First-principles data

| crystal | symmetry | system | theory | result |
|---|---|---|---|---|
| Pt3ZrTeSe7 | No. 156 | at 2 GPa | r²SCAN+D3(BJ) | average DOS within approximately ±0.4 eV of the Fermi level 0.269 states/eV per atom |
| Sr2PtCu3Ge4 | No. 21 | - | GGA-PBEsol | average DOS within approximately ±0.4 eV of the Fermi level 0.441 states/eV per atom |
| Si6C | I-4m2 | - | TASK | average DOS within approximately ±0.4 eV of the Fermi level 0.019 states/eV per atom |
| Sc4FeCo3 | No. 139 | Rh dopant on a Co site (Rh_Co) (site 1 of 2), 1 in 12 | r²SCAN+rVV10 | average DOS within approximately ±0.4 eV of the Fermi level 0.523 states/eV per atom |
| Mg2Au4AgZn | No. 123 | neutral Au-on-Ag antisite (Au_Ag), 32-atom cell | GAM | average DOS within approximately ±0.4 eV of the Fermi level 0.272 states/eV per atom |
| Zr2BiAs | No. 194 | Mg dopant on a Bi site (Mg_Bi), 1 in 8 | HSE | average DOS within approximately ±0.4 eV of the Fermi level 0.341 states/eV per atom |
| Hf2O | No. 164 | - | GGA-PBEsol | average DOS within approximately ±0.4 eV of the Fermi level 0.276 states/eV per atom |
| Ti3GaC | No. 221 | neutral Ga monovacancy (V_Ga), 40-atom cell | GGA-PBEsol | average DOS within approximately ±0.4 eV of the Fermi level 0.725 states/eV per atom |
| Ba2SrPd4Sn3 | No. 115 | - | r²SCAN+D3(BJ)-ATM | average DOS within approximately ±0.4 eV of the Fermi level 0.579 states/eV per atom |
| Ca3Fe2O5Br2 | No. 139 | -3% biaxial strain in the (001) plane | rev-vdW-DF2 | average DOS within approximately ±0.4 eV of the Fermi level 0.427 states/eV per atom; electron spin polarization in an energy window around E_F -36.66 %; largest on-site spin moment 2.795 μ_B; E(ε) − E(0) 16.88 meV per atom; mean in-plane normal stress in the tension-positive convention -5.814 GPa |
| Ta12NiRh3 | No. 202 | - | GGA-PBEsol | average DOS within approximately ±0.4 eV of the Fermi level 0.751 states/eV per atom |
| ordered Y2As0.5Sb0.5Bi | No. 65 | - | GGA-PBEsol | average DOS within approximately ±0.4 eV of the Fermi level 0.172 states/eV per atom; Hill-averaged shear modulus G_H 38.38 GPa; E_VRH 96.47 GPa; highest zone-center phonon frequency of the computed cell 190.8 cm^-1; energy of mixing ΔE_mix (reference states: Y4AsSb3 and Y4AsBi3, both in space group Cmmm) 12.17 meV per atom; Poisson's ratio (Voigt–Reuss–Hill average) 0.257 |